Task: estimate the r²SCAN result for Sc4Ti3O12 in P1 (remark: signs depend on the cell's orientation).
Answer: piezoelectric tensor component e31 0.43 C/m2, piezoelectric tensor component e32 0.16 C/m2, piezoelectric tensor component e33 0.66 C/m2, piezoelectric tensor component e34 -0.10 C/m2, piezoelectric tensor component e35 -0.15 C/m2 and piezoelectric tensor component e36 0.13 C/m2

Q: What does r²SCAN give for CaAgScF6 in P42nm (remark: signs depend on the cell's orientation)?
A: The piezoelectric tensor component e15 is 0.00 C/m2, the piezoelectric tensor component e31 is -0.04 C/m2 and the piezoelectric tensor component e33 is 0.08 C/m2.

Q: What does r²SCAN give for ordered Mg0.5Zn0.5S in Cm (remark: signs depend on the cell's orientation)?
A: The piezoelectric tensor component e11 is -0.15 C/m2, the piezoelectric tensor component e12 is 0.17 C/m2, the piezoelectric tensor component e13 is 0.00 C/m2, the piezoelectric tensor component e15 is -0.29 C/m2, the piezoelectric tensor component e24 is 0.09 C/m2 and the piezoelectric tensor component e26 is 0.14 C/m2.

Task: estimate the r²SCAN result for CeHf3O8 in P1 (remark: signs depend on the cell's orientation).
Answer: piezoelectric tensor component e11 0.28 C/m2, piezoelectric tensor component e12 0.18 C/m2, piezoelectric tensor component e13 0.88 C/m2, piezoelectric tensor component e14 0.23 C/m2, piezoelectric tensor component e15 0.31 C/m2 and piezoelectric tensor component e16 0.49 C/m2

Q: What does r²SCAN+rVV10 and r²SCAN give for InSe3 in P1 (remark: signs depend on the cell's orientation)?
A: The piezoelectric tensor component e11 is 0.14 C/m2, the piezoelectric tensor component e12 is -0.18 C/m2, the piezoelectric tensor component e13 is -0.61 C/m2, the piezoelectric tensor component e14 is -0.19 C/m2, the piezoelectric tensor component e15 is 0.01 C/m2 and the piezoelectric tensor component e16 is 0.01 C/m2.

Q: What does r²SCAN+U and HSE06 give for lithium chromate(V) in P2_12_12_1 (remark: signs depend on the cell's orientation)?
A: The piezoelectric tensor component e14 is 0.08 C/m2, the piezoelectric tensor component e25 is -0.07 C/m2 and the piezoelectric tensor component e36 is -0.06 C/m2.

Task: estimate the r²SCAN result for O-form phosphorus pentoxide (remark: signs depend on the cell's orientation).
Answer: piezoelectric tensor component e15 -0.24 C/m2, piezoelectric tensor component e24 -0.30 C/m2, piezoelectric tensor component e31 -0.15 C/m2, piezoelectric tensor component e32 -0.20 C/m2 and piezoelectric tensor component e33 -0.32 C/m2

Task: estimate the r²SCAN result for BaSrSi4O4N4 in P1 (remark: signs depend on the cell's orientation).
Answer: piezoelectric tensor component e31 0.00 C/m2, piezoelectric tensor component e32 -0.14 C/m2, piezoelectric tensor component e33 -0.18 C/m2, piezoelectric tensor component e34 -0.01 C/m2, piezoelectric tensor component e35 0.19 C/m2 and piezoelectric tensor component e36 0.00 C/m2

Q: What does r²SCAN+rVV10 and r²SCAN give for BaGeAs2 in I-42d (remark: signs depend on the cell's orientation)?
A: The piezoelectric tensor component e14 is 0.18 C/m2 and the piezoelectric tensor component e36 is 0.77 C/m2.

Task: estimate the r²SCAN+rVV10 and r²SCAN result for AgCdInS3 in Cm (remark: signs depend on the cell's orientation).
Answer: piezoelectric tensor component e11 0.42 C/m2, piezoelectric tensor component e12 -0.16 C/m2, piezoelectric tensor component e13 -0.24 C/m2, piezoelectric tensor component e15 -0.15 C/m2, piezoelectric tensor component e24 0.24 C/m2 and piezoelectric tensor component e26 -0.15 C/m2

Q: What does r²SCAN give for ScNbSi2O8 in I-4m2 (remark: signs depend on the cell's orientation)?
A: The piezoelectric tensor component e15 is 0.64 C/m2 and the piezoelectric tensor component e31 is 0.31 C/m2.

Q: What does r²SCAN+rVV10 and r²SCAN give for CuGaTeSe in Cc (remark: signs depend on the cell's orientation)?
A: The piezoelectric tensor component e31 is 0.07 C/m2, the piezoelectric tensor component e32 is -0.06 C/m2, the piezoelectric tensor component e33 is 0.00 C/m2 and the piezoelectric tensor component e35 is -0.01 C/m2.

Q: What does r²SCAN+rVV10 and r²SCAN give for Sr2ZnSbAs in Cmc2_1 (remark: signs depend on the cell's orientation)?
A: The piezoelectric tensor component e15 is -0.03 C/m2, the piezoelectric tensor component e24 is -0.18 C/m2, the piezoelectric tensor component e31 is 0.12 C/m2, the piezoelectric tensor component e32 is -0.39 C/m2 and the piezoelectric tensor component e33 is 0.15 C/m2.

Q: What does r²SCAN+rVV10 and r²SCAN give for In2AlAsSe3 in Cm (remark: signs depend on the cell's orientation)?
A: The piezoelectric tensor component e31 is -0.18 C/m2, the piezoelectric tensor component e32 is -0.04 C/m2, the piezoelectric tensor component e33 is -0.17 C/m2 and the piezoelectric tensor component e35 is 0.12 C/m2.

Q: What does r²SCAN+rVV10 and r²SCAN give for Zn3In2S6 in P3m1 (remark: signs depend on the cell's orientation)?
A: The piezoelectric tensor component e15 is -0.12 C/m2, the piezoelectric tensor component e22 is -0.04 C/m2, the piezoelectric tensor component e31 is -0.22 C/m2 and the piezoelectric tensor component e33 is -0.79 C/m2.

Q: What does r²SCAN give for Ag2InBSe4 in I-4 (remark: signs depend on the cell's orientation)?
A: The piezoelectric tensor component e14 is -0.47 C/m2, the piezoelectric tensor component e15 is -0.03 C/m2, the piezoelectric tensor component e31 is -0.10 C/m2 and the piezoelectric tensor component e36 is 0.01 C/m2.

Q: What does r²SCAN+rVV10 and r²SCAN give for ordered Hf0.5Ti0.5S3 in Pm (remark: signs depend on the cell's orientation)?
A: The piezoelectric tensor component e11 is 0.02 C/m2, the piezoelectric tensor component e12 is 0.00 C/m2, the piezoelectric tensor component e13 is 0.01 C/m2, the piezoelectric tensor component e15 is 0.00 C/m2, the piezoelectric tensor component e24 is 0.05 C/m2 and the piezoelectric tensor component e26 is 0.01 C/m2.

Task: estimate the r²SCAN result for HgZnS2 in Pmc21 (remark: signs depend on the cell's orientation).
Answer: piezoelectric tensor component e15 -0.27 C/m2, piezoelectric tensor component e24 -0.22 C/m2, piezoelectric tensor component e31 -0.31 C/m2, piezoelectric tensor component e32 -0.38 C/m2 and piezoelectric tensor component e33 0.46 C/m2

Task: estimate the r²SCAN result for BaHfSi3O9 in P-6c2 (remark: signs depend on the cell's orientation).
Answer: piezoelectric tensor component e22 0.17 C/m2

Q: What does r²SCAN give for BaNb2F12 in P1 (remark: signs depend on the cell's orientation)?
A: The piezoelectric tensor component e31 is -0.01 C/m2, the piezoelectric tensor component e32 is 0.05 C/m2, the piezoelectric tensor component e33 is -0.38 C/m2, the piezoelectric tensor component e34 is -0.19 C/m2, the piezoelectric tensor component e35 is -0.07 C/m2 and the piezoelectric tensor component e36 is -0.03 C/m2.

Task: estimate the r²SCAN result for InB5O8(OH)2 in C2 (remark: signs depend on the cell's orientation).
Answer: piezoelectric tensor component e34 -0.03 C/m2 and piezoelectric tensor component e36 -0.15 C/m2

Task: estimate the r²SCAN+rVV10 and r²SCAN result for AgAlP2S6 in C2 (remark: signs depend on the cell's orientation).
Answer: piezoelectric tensor component e34 0.02 C/m2 and piezoelectric tensor component e36 -0.01 C/m2

Task: estimate the r²SCAN result for BiGeSbO6 in P312 (remark: signs depend on the cell's orientation).
Answer: piezoelectric tensor component e14 0.06 C/m2 and piezoelectric tensor component e22 -0.28 C/m2

Task: estimate the r²SCAN+rVV10 and r²SCAN result for β-mercuric iodate (remark: signs depend on the cell's orientation).
Answer: piezoelectric tensor component e14 -0.04 C/m2, piezoelectric tensor component e16 0.05 C/m2, piezoelectric tensor component e21 0.64 C/m2, piezoelectric tensor component e22 0.59 C/m2, piezoelectric tensor component e23 0.35 C/m2 and piezoelectric tensor component e25 -0.15 C/m2